DFT results

the B2 TbMg (100)/wurtz-stannite Cu2CdSiS4 (010) interface was studied in r²SCAN+rVV10, where its closest atomic contact across the interface equals 2.44 Å and its interface dipole Δ equals -1.81 eV.
B4 Bi1 Hf2 O12 Tl1 in P-1 was studied in r²SCAN, where its compression modulus equals 107 GPa.
Within r²SCAN+rVV10, ordered ThSb0.8As0.2 in R-3m is found to have a ρ × λ (worst axis) of 21.6 ×10⁻¹⁶ Ω m².
Within r²SCAN+rVV10, Gd1 Na1 Te2 in R-3m is found to have an abs(C_Q) for Gd of 2.19 MHz, a highest ν_NQR(Gd) of 1.19 MHz, an electric field gradient V_zz at Te of -0.24 ×10²¹ V/m² and a η_Q(Te) of 0.00.